DFT-HSE06 predicts that Lu4S (space group R-3m) has a unit cell volume (hexagonal axes) of 405.4 Å³, a number of formula units Z of 3 and a volume per atom of 27.03 Å³. RPBE predicts that CsCl-type TmCd (space group Pm-3m) has a unit cell volume of 52.50 Å³ and a number of atoms in the cell of 2. rVV10 gives AlB₂N₃ (space group R32) a unit cell volume (hexagonal axes, Z = 6) of 391.4 Å³. DFT-PBE predicts that RbAgSm₂S₄ (space group Cmcm) has a unit cell volume of 834.6 Å³ and a number of atoms in the cell of 32. DFT-r2SCAN gives YMn3Al4O12 (space group Im-3) (remark: not the ground state) a unit cell volume of 368.1 Å³ and a number of formula units Z of 2. optPBE-vdW predicts that SrMgZn₂ (space group R3m) has a unit cell volume (hexagonal axes) of 312.6 Å³ and a number of formula units Z of 3. r2SCAN+rVV10 predicts that La₃P₂Se (space group P3̄m1) has a unit cell volume of 166.9 Å³ and a number of atoms in the cell of 6. DFT-r2SCAN predicts that NaRhH4 (space group Cmcm) has a unit cell volume (Z = 4) of 215.0 Å³. DFT-PBEsol predicts that Al₈Sb₇As (space group Fmm2) has a unit cell volume of 1821 Å³ and a number of formula units Z of 4. DFT-PBEsol predicts that CuGeNS (space group R3m) has a unit cell volume (hexagonal axes, Z = 3) of 235.4 Å³. DFT-PBE predicts that GaSe (gallium selenide) (space group Fm3̄m) has a unit cell volume (8 atoms) of 169.9 Å³. DFT-PBEsol gives GaAl3Sb2As2 (space group Pm) a unit cell volume of 206.9 Å³ and a number of formula units Z of 1. r2SCAN+SOC gives MoC (space group F-43m) a unit cell volume of 102.0 Å³, a number of formula units Z of 4 and a volume per atom of 12.76 Å³. MACE-MPA-0 (machine-learned potential) predicts that LaLuAl2O6 (space group P-3m1) has a unit cell volume of 124.8 Å³, a number of atoms in the cell of 10 and a volume per atom of 12.48 Å³. r2SCAN+U predicts that FeSb2O6 (space group P42/mnm) has a unit cell volume (Z = 2) of 206.3 Å³ and a volume per atom of 11.46 Å³. optB88-vdW predicts that In2Al2AsSb3 (space group R3m) has a unit cell volume (hexagonal axes) of 751.9 Å³ and a number of formula units Z of 3. DFT (LDA) gives RbTaO3 (space group Pm-3m) a unit cell volume of 63.72 Å³ and a number of formula units Z of 1. r2SCAN+rVV10 predicts that V₃Rh₂ (space group C2/c) has a unit cell volume (20 atoms) of 267.3 Å³. r2SCAN+D3(BJ) predicts that Lu2H2ClI3 (space group P3m1) has a unit cell volume of 189.1 Å³ and a number of formula units Z of 1. DFT-r2SCAN gives RhZnGa₄ (space group I4/mcm) a unit cell volume (24 atoms) of 389.3 Å³ and a volume per atom of 16.22 Å³. SevenNet-l3i5 (machine-learned potential) gives SrRh2Zn (space group R-3m) a unit cell volume (hexagonal axes) of 268.8 Å³, a number of formula units Z of 3 and a volume per atom of 22.40 Å³. DFT-PBE gives Cd₂SSe (space group R3̄m) a unit cell volume (hexagonal axes) of 266.6 Å³ and a number of formula units Z of 3. DFT-HSE06 predicts that Mg3SeS2 (space group Pm) has a unit cell volume of 285.3 Å³ and a number of formula units Z of 2. r2SCAN+U gives CaNiPd₃O₈ (space group R3̄m) a unit cell volume (hexagonal axes, 39 atoms) of 523.0 Å³. r2SCAN+rVV10 gives NaAs2F7 (space group Pnnm) a unit cell volume of 290.4 Å³ and a number of atoms in the cell of 20. DFT-r2SCAN gives Cs₃Au₂O₄ (space group C2) a unit cell volume of 861.5 Å³ and a number of formula units Z of 4. PET-OMAD-S (machine-learned potential) gives Sn₆C₅Ge (space group Pmm2) a unit cell volume of 210.6 Å³ and a number of formula units Z of 1. DFT-r2SCAN predicts that full-Heusler LuNi₂Sn has a unit cell volume of 255.0 Å³, a number of formula units Z of 4 and a volume per atom of 15.94 Å³. DFT-r2SCAN predicts that CaAg₄Al₈ (space group I4/mmm) has a unit cell volume of 456.8 Å³ and a number of formula units Z of 2. r2SCAN+D3(BJ) gives PtTa₂Te₆ (space group P1̄) a unit cell volume (9 atoms) of 244.2 Å³. Stillinger-Weber (force field) predicts that CdZn3Se2Te2 (space group Cm) has a unit cell volume of 428.3 Å³ and a number of atoms in the cell of 16. r2SCAN+rVV10 predicts that C₁₂H₁₃CuNO₃ (space group P1̄) has a unit cell volume of 561.6 Å³, a number of formula units Z of 2 and a volume per atom of 9.360 Å³.